NH₆InP₂O₆ (space group No. 186) | r2SCAN+rVV10 shifted to the HSE06 gap | refractive index at long wavelengths: 1.60 | electronic permittivity: 2.55 | refractive index at 589 nm: 1.61 | birefringence at long wavelengths: 0.019 | birefringence at 589 nm: 0.019 | Abbe number: 65
MoTiZrO₆ (space group No. 7) | r2SCAN+U | other spins edge below the valence band top: 1.16 eV | other spins edge above the conduction band bottom: 0.72 eV
MoCoB (space group Pnma) | r2SCAN | absorption of a small sphere in water (400 to 700 nm): 9.9 μm²/μm³ | absorption of a small sphere in water (700 to 1350 nm): 2.7 μm²/μm³
CeCs₂O₃ (space group No. 36) | r2SCAN | energy above hull: 0.0 meV/atom | cohesive energy: 4.83 eV/atom | density: 5.22 g/cm³
MgPdPt2B (space group P4/mmm) | r2SCAN | states at the Fermi level per eV per atom of its element (Pd 4d): 0.33 | states at the Fermi level per eV per atom of its element (Pt 5d): 0.46 | states at the Fermi level per eV per atom of its element (B 2p): 0.43
Mg₃CaO₄ (space group No. 65), mobile electrons | HSE06 + spin-orbit coupling | Seebeck coefficient at 300 K (doping 1e+18 per cm³): -361 μV/K | Seebeck coefficient at 300 K (doping 1e+19 per cm³): -175 μV/K | Seebeck coefficient at 300 K (doping 1e+20 per cm³): -50 μV/K
Mn₄Be₃Si₃O₁₂Te (space group No. 218) | r2SCAN+U | electron density of states mass: 0.42 m_e | effective density of conduction states at 300 K: 6.7e+18 per cm³ | distance to the next conduction band of its spin: 0.71 eV | hole mass: 18 m_e | hole density of states mass: 15 m_e | effective density of valence states at 300 K: 1.4e+21 per cm³
Ti₃AlRbO₈ (space group No. 8) | r2SCAN | volume: 11.4 Å³/atom
Co₃La (space group No. 166) | r2SCAN | elastic constant (C11): 188 GPa | elastic constant (C12): 83.1 GPa | elastic constant (C13): 42.3 GPa | elastic constant (C33): 130 GPa | elastic constant (C44): 16.7 GPa | elastic constant (C14): 6.2 GPa
InSb-IV (space group No. 63) | LDA | calculated band gap: 0.00 eV [measured: InSb (ZnS type, F-43m): band gap 0.17 eV (298 K)]
PdFeNi₂O₆ (space group No. 146) | r2SCAN+U | log moment slope with log volume: 0.48 | hydrostatic bulk modulus: 197 GPa
In2Ge2O7 (space group Fd-3m), In on Ge's site | r2SCAN with HSE06 band edges (remark: further charges may be stable) | transition level above valence band (+1/0): 1.09 eV | transition level below conduction band (+1/0): 2.00 eV | transition level above valence band (0/-1): 1.16 eV | transition level below conduction band (0/-1): 1.93 eV
IrZrSc (space group No. 62) | r2SCAN | states at Fermi level with spin-orbit coupling: 0.91 per eV per atom | cohesive energy with spin-orbit coupling: 6.17 eV/atom
Bi₂AgSe₃Cl (space group No. 11) | r2SCAN+rVV10 | electron effective mass: 0.29 m_e
monoclinic MnC₂O₄·2H₂O, (001) surface, terminated by 2 O over CH₂ | r2SCAN+U+rVV10 | surface energy: 0.32 J/m2
Ru₂SrSiP (space group No. 107) | rev-vdW-DF2 | volume: 17.9 Å³/atom
AlIn₂AgLa (space group No. 119) | r2SCAN | density of states within about 0.2 eV of the Fermi level: 0.259 states/eV per atom
Rb2Si4O9 (space group P63/m), holes | HSE06 + spin-orbit coupling | Seebeck coefficient at 300 K (doping 1e+18 per cm³): 696 μV/K | Seebeck coefficient at 300 K (doping 1e+19 per cm³): 498 μV/K | Seebeck coefficient at 300 K (doping 1e+20 per cm³): 301 μV/K | Seebeck coefficient at 300 K (doping 1e+21 per cm³): 120 μV/K
Pt₂GdSi (space group No. 62) | r2SCAN | site moments (Gd): 7.05 μB
CuCaBaGeSi₂ (space group No. 69) | r2SCAN | states at the Fermi level per eV per atom of its element (Ba 5d): 0.26 | states at the Fermi level per eV per atom of its element (Ca 3d): 0.15 | states at the Fermi level per eV per atom of its element (Cu 3d): 0.029 | states at the Fermi level per eV per atom of its element (Ge 4s): 0.009 | states at the Fermi level per eV per atom of its element (Ge 4p): 0.13 | states at the Fermi level per eV per atom of its element (Si 3p): 0.15
MnAg₂SiSe₄ (space group No. 121) | r2SCAN+rVV10 | volume: 24.4 Å³/atom
monoclinic AgK₂F₄ | r2SCAN | rms displacement along one axis at 298 K (K): 0.133 Å | rms displacement along one axis at 298 K (Ag): 0.115 Å | rms displacement along one axis at 298 K (F): 0.139 Å
MnSrTeO₆ (space group No. 149) | PBEsol+DMFT | largest lasting moment of a d shell in the paramagnet: 2.965 μB | largest instantaneous moment of a d shell: 3.165 μB
InSr₅ (space group No. 65) | r2SCAN | calculated band gap: 0.00 eV